Computed values

At the r²SCAN+U level, KCuFe(PO4)2 (P21/c) shows a net moment of 0.00 μB/formula unit.

According to DFT (r2SCAN), Na2CdO2 (Pbcn) has a net moment of 0.00 μB/formula unit.

According to r²SCAN+D4, HfGeSe3 (R-3) has a net moment of 0.00 μB/formula unit.

According to SCAN, Cr3B4 (Immm) (remark: in its own antiferromagnetic order) has a net moment of 0.00 μB/formula unit.

At the DFT (r2SCAN) level, Ti6Sn2O (I4/mmm) shows a net moment of 0.00 μB/formula unit.

According to hybrid DFT (HSE06), SrSnTeO6 (P312) has a net moment of 0.00 μB/formula unit.

At the AM05 level, ZnMnSb2 (P4/nmm) (remark: not the ground state) shows a net moment of 0.00 μB/formula unit.

According to DFT (r2SCAN), Sr2PdRhO6 (C2/m) has a net moment of 0.00 μB/formula unit.

According to r²SCAN+U, LaFe2O5 (Pbam) (remark: the magnetic order is undecided) has a net moment of 0.50 μB/formula unit.

At the DFT (PBEsol) level, Heusler Co2FeGe shows a net moment of 5.34 μB/formula unit.

At the r²SCAN+U level, VO (Pmmn) shows a net moment of 0.00 μB/formula unit.

According to PBE+U, NaLiFeO2 (Cmc21) (remark: another spin order may be lower) has a net moment of 4.0 μB/formula unit.

At the DFT (r2SCAN) level, YBi2ScO8 (C2/c) shows a net moment of 0.00 μB/formula unit.

At the DFT (r2SCAN) level, CsGd2Pt7 (R-3m) shows a net moment of 13.93 μB/formula unit.

According to DFT (r2SCAN), La5Ti2O12 (C2/m) (remark: the magnetic order is undecided) has a net moment of 1.00 μB/formula unit.

According to r²SCAN+rVV10, BiOCl (Pnma) has a net moment of 0.00 μB/formula unit.

According to r²SCAN+U+rVV10, Cr3SeI4Cl3 (P3m1) has a net moment of 9.00 μB/formula unit.

According to PBE+U, SrCa3CrO6 (C2/c) (remark: another spin order may be lower) has a net moment of 2.00 μB/formula unit.

At the r²SCAN+rVV10 level, Rb6(As2O7)(ClO4)2 (R-3m) shows a net moment of 0.00 μB/formula unit.

According to DFT (r2SCAN), Fe2VAs3O12 (Cmm2) (remark: another spin order may be lower) has a net moment of 2.0 μB/formula unit.

According to r²SCAN+rVV10, Tl2ZrTe3 (P21/m) has a net moment of 0.00 μB/formula unit.

According to r²SCAN+rVV10, AgMnInTe3 (P1) has a net moment of 0.00 μB/formula unit.

According to DFT (PBEsol), FeNi4 (C2/m) (remark: another spin order may be lower) has a net moment of 5.04 μB/formula unit.

At the DFT (r2SCAN) level, Hf20Ag3BeSn12 (P-31m) shows a net moment of 0.00 μB/formula unit.

According to DFT (r2SCAN), LiPt2Zn (I4/mmm) has a net moment of 0.00 μB/formula unit.

At the DFT (r2SCAN) level, Au3IrOF4 (P-1) shows a net moment of 0.13 μB/formula unit.

At the DFT (r2SCAN) level, TiTaC2 (P63/mmc) shows a net moment of 0.00 μB/formula unit.

According to r²SCAN+D4, CH4O2Se (P-1) has a net moment of 0.00 μB/formula unit.

At the hybrid DFT (HSE06) level, CrO2 (Pnma) shows a net moment of 2.00 μB/formula unit.

At the r²SCAN+rVV10 level, MnCr2GeTe6 (R3) shows a net moment of 9.29 μB/formula unit.

At the DFT (r2SCAN) level, CeNiSn (Pnma) (remark: the magnetic order is undecided) shows a net moment of 0.00 μB/formula unit.

According to r²SCANh, LiMnAs (P4/nmm) has a net moment of 0.00 μB/formula unit.